First-principles data

CsAuSe (space group Cmcm), at 300 K by r2SCAN+rVV10 → C_V 1.16 MJ/(m³ K), third-order force as a percentage of the second-order force for classical thermal displacements 25
La3AsS6 (space group Cmc21), at 300 K by r2SCAN+rVV10 → C_V 1.43 MJ/(m³ K), third-order force as a percentage of the second-order force for classical thermal displacements 19
Ba2Sc2(B2O5)(BO3)2 (space group C2/c, No. 15), at 300 K by r2SCAN meta-GGA → C_V 2.19 MJ/(m³ K)
Zr(C2O4)(OH)2 (space group C2/c, No. 15), at 300 K by r2SCAN meta-GGA → C_V 2.27 MJ/(m³ K)
Cd2Ru(CN)6 (space group P-31m), at 300 K by r2SCAN meta-GGA → C_V 1.90 MJ/(m³ K)
CoP2O6 (space group C2/c, No. 15), at 600 K by r2SCAN+U → C_V 2.95 MJ/(m³ K)
K2PdC2 (space group P-3m1, No. 164), at 300 K by r2SCAN meta-GGA → C_V 1.46 MJ/(m³ K)
monoclinic BaCO3 (space group P2_1/m, No. 11), at 300 K by r2SCAN meta-GGA → C_V 1.76 MJ/(m³ K)
Y2Co(SO4)2(TeO3)2 (space group P-1), at 300 K by r2SCAN+U → C_V 2.15 MJ/(m³ K)
Bi2Ge3O9 (space group P6_3/m, No. 176), at 300 K by r2SCAN meta-GGA → C_V 2.08 MJ/(m³ K)